DFT results

[r2SCAN meta-GGA] DyMoO4Cl in C2/m, #12: maximum phonon frequency = 1003 cm⁻¹, highest zone-center longitudinal optical phonon frequency = 1003 cm⁻¹, DOS-weighted average phonon frequency ωav = 332 cm⁻¹, Debye temperature from the mean phonon frequency = 638 K, largest gap in the phonon spectrum = 340 cm⁻¹, ZPE = 61.8 meV per atom
[r²SCAN+rVV10] CdZn4Te5 in P3m1, #156: maximum phonon frequency = 205 cm⁻¹, highest zone-center longitudinal optical phonon frequency = 205 cm⁻¹, DOS-weighted average phonon frequency ωav = 122 cm⁻¹, Debye temperature from the mean phonon frequency = 234 K, largest gap in the phonon spectrum = 8 cm⁻¹, ZPE = 22.6 meV per atom; vs experiment: Cd0.2Zn0.8Te (alloy, F-43m): zone-centre LO phonon = 201 cm⁻¹ (single crystal, 293 K, main mode of mixed crystal, IR reflectivity)
[r2SCAN meta-GGA] MgBe2S3 in Cc, #9: maximum phonon frequency = 621 cm⁻¹, highest zone-center longitudinal optical phonon frequency = 621 cm⁻¹, DOS-weighted average phonon frequency ωav = 340 cm⁻¹, Debye temperature from the mean phonon frequency = 653 K, largest gap in the phonon spectrum = 23 cm⁻¹, ZPE = 63.3 meV per atom
[r2SCAN meta-GGA] CdZn3O4 in Pmn2_1, #31: maximum phonon frequency = 556 cm⁻¹, highest zone-center longitudinal optical phonon frequency = 553 cm⁻¹, DOS-weighted average phonon frequency ωav = 301 cm⁻¹, Debye temperature from the mean phonon frequency = 577 K, largest gap in the phonon spectrum = 101 cm⁻¹, ZPE = 56.0 meV per atom